Computed values

r2SCAN+rVV10 gives a-B78C13H9 (at.%, 2.095 g/cm3) (remark: a learned potential made the glass; this method failed its lab check; its conductivities tend to be low) a Allen-Feldman thermal conductivity (600 K) of 1.74 W/(m K).